Compound & Symmetry & Theory & Unscreened plasma energy of free electrons [eV] & Least unscreened plasma energy over polarisations [eV] & Lowest plasmon [eV] & Plasmonic quality −ε1/ε2 at 633 nm & Sunlight absorbed by an opaque piece [%] & Daylight through a 10 nm film [%] \\
\hline
Mg3Ga3Sn & Cmmm & DFT-r2SCAN & 5.28 & 4.57 & 13.08 & 1.5 & 20 & 21 \\
Ca2Rh3IrGa4 & P-4m2 & DFT-r2SCAN & 3.69 & 2.61 & 13.25 & 0.41 & 37 & 27 \\
BaMgIn11 & C2/m & DFT-r2SCAN & 5.39 & 5.27 & 10.73 & 1.3 & 18 & 14 \\
La2ScAg3 & P4/mmm & DFT-r2SCAN & 4.46 & 3.56 & 10.80 & 0.38 & 39 & 36 \\